Calculated properties

CaC2-type YC2 by r2SCAN meta-GGA -> elastic compliance sum S11 + S12 at 0 K 3.88 1/TPa, s13(0 K) -0.22 1/TPa, s33(0 K) 2.19 1/TPa
Mg2C3 [Pnnm] by r2SCAN meta-GGA -> s11(0 K) 6.87 1/TPa, s22(0 K) 9.31 1/TPa, s33(0 K) 8.75 1/TPa, s12(0 K) -3.06 1/TPa, s13(0 K) -1.62 1/TPa, s23(0 K) -2.30 1/TPa